Task: estimate the r2SCAN+rVV10 result for Cr₃Mn₂KTe₈ in C2/m, No. 12.
Answer: Te 5s orbital occupancy per atom 1.8, EF-referenced center of mass of the occupied Te 5s partial DOS -11.14 eV, Te 5p orbital occupancy per atom 4.6 and EF-referenced center of mass of the occupied Te 5p partial DOS -2.74 eV

Task: estimate the HSE result for a substitutionally disordered alloy of Cu₂ZnSi₀.₆₆₇Ge₀.₃₃₃Te₄ in I-42m, No. 121.
Answer: calculated band gap Eg 0.75 eV